Simulation summary

| formula | space group | method | remark | result |
|---|---|---|---|---|
| monoclinic CaPbSiO5 | C2/c, no. 15 | GGA-PBE | - | unit cell volume (32 atoms) 433.0 Å³ |
| LiO | P-62m | rSCAN | - | unit cell volume (12 atoms) 95.56 Å³ |
| rhombohedral Na3YCl6 | R-3, no. 148 | GGA-PBEsol | - | unit cell volume (hexagonal axes) 787.4 Å³; number of formula units Z 3 |
| zircon-type ErVO4 | - | PBE0 | - | unit cell volume 310.3 Å³; number of atoms in the cell 24 |
| tetragonal Sr2CdPBi | P4/mmm, no. 123 | TM | - | unit cell volume 162.8 Å³; number of atoms in the cell 5; volume per atom 32.57 Å³ |
| rhombohedral Sn3SiGe | R3m, no. 160 | HISS | - | unit cell volume (hexagonal axes, 30 atoms) 860.7 Å³; volume per atom 28.69 Å³ |
| tetragonal Dy2CuGa | P4/mmm, no. 123 | GGA-PBEsol | not the ground state | unit cell volume 84.07 Å³; number of atoms in the cell 4; volume per atom 21.02 Å³ |
| tetragonal Li2WS4 | P-42m, no. 111 | vdW-DF-cx | - | unit cell volume 188.9 Å³; number of formula units Z 1; volume per atom 26.99 Å³ |